Simulation summary

With r2SCAN, we obtain for Mn4O7 (P-1) a unit cell volume of 219.1 Å³, a number of atoms in the cell of 22 and a volume per atom of 9.960 Å³.

With SOGGA11, we obtain for CaMgPH (R-3m) a unit cell volume (hexagonal axes, Z = 6) of 465.5 Å³.

Calculations on RuSi (ruthenium monosilicide) (Cmcm) with r2SCAN yield a unit cell volume (8 atoms) of 104.6 Å³ and a volume per atom of 13.08 Å³.

Calculations on SrAl2O4 (strontium monoaluminate) (P6_3) with r2SCAN yield a unit cell volume of 577.1 Å³, a number of formula units Z of 6 and a volume per atom of 13.74 Å³.

Calculations on Ta16PtCa7O48 (I4/mmm) with r2SCANh yield a unit cell volume of 1846 Å³ and a number of atoms in the cell of 144.

With MACE-MPA-0+D3(BJ) (machine-learned potential), we obtain for BiSbTe3 (P2_1/m) a unit cell volume of 328.2 Å³ and a number of formula units Z of 2.

With r2SCAN+U, we obtain for 4H-BaCrO3 (P63/mmc) a unit cell volume (Z = 4) of 257.0 Å³.

Calculations on Sn2Nb3Hf3B (P-62m) with r2SCAN yield a unit cell volume of 169.8 Å³ and a number of formula units Z of 1.

Calculations on HgPO2I (P21/m) with r2SCAN+rVV10 yield a unit cell volume (10 atoms) of 202.1 Å³.

With SevenNet-l3i5 (machine-learned potential), we obtain for tetragonal yttrium oxide fluoride (P4/nmm) a unit cell volume of 82.90 Å³, a number of atoms in the cell of 6 and a volume per atom of 13.82 Å³.

With M06-SX, we obtain for B1 scandium monosulphide a unit cell volume (8 atoms) of 140.7 Å³ and a volume per atom of 17.59 Å³.

Calculations on InLiRb2Cl6 (P4/mmm) with PBEsol yield a unit cell volume (Z = 1) of 269.8 Å³.